Formula & Theory & Result \\
\hline
Fd-3m LiGa(111)/Fm-3m Na₂Te(111) junction & r²SCAN+rVV10 & shortest film–substrate distance 2.68 angstrom; interfacial dipole 0.730 eV \\
P63/mmc Ti2AlN(10-10) on Pnma GeS(100) & r²SCAN+rVV10 & shortest film–substrate distance 2.23 angstrom; interfacial dipole 0.13 eV \\
Fm-3m ErSb(100) on I-42m Cu2CdSnTe4(001) & r²SCAN+rVV10 & shortest film–substrate distance 2.71 angstrom; interfacial dipole -0.24 eV \\
P-42₁c Pd₄Se(100)/P4/nmm SrTiN₂(001) junction & r²SCAN+rVV10 & shortest film–substrate distance 2.06 angstrom; interfacial dipole 2.69 eV \\
Pm-3n Mo₃Ga(100)/Cmc2₁ Rb₂S₃(010) junction & r²SCAN+rVV10 & shortest film–substrate distance 2.28 angstrom; interfacial dipole 0.767 eV \\
Fm-3m LaH₂(110)/F-43m CdTe(110) junction & r²SCAN+rVV10 & shortest film–substrate distance 2.16 angstrom; interfacial dipole -2.67 eV \\
Im-3m Ta(110) on Pbca PdSe2(001) & r²SCAN+rVV10 & shortest film–substrate distance 2.56 angstrom; interfacial dipole 0.10 eV \\
Pbam Ru5Si3(010) on R-3c InF3(01-12), fit 2 & r²SCAN+rVV10 & shortest film–substrate distance 1.71 angstrom; interfacial dipole -0.591 eV \\
Fm-3m TbTe(100)/Fm-3m PbSe(100) junction & r²SCAN+rVV10 & shortest film–substrate distance 2.95 angstrom \\
Cmcm TaB(010)/R-3m Ba₂NF(10-11) junction & r²SCAN+rVV10 & shortest film–substrate distance 1.91 angstrom; interfacial dipole 3.45 eV \\
P6₃/mmc Ru(0001)/F-43m GaAs(110) junction, coincidence cell 3 & r²SCAN+rVV10 & shortest film–substrate distance 2.37 angstrom; interfacial dipole 0.960 eV \\
P-31m Ta₂N(0001)/R3m InSe(0001) junction & r²SCAN+rVV10 & shortest film–substrate distance 2.53 angstrom; interfacial dipole -0.28 eV \\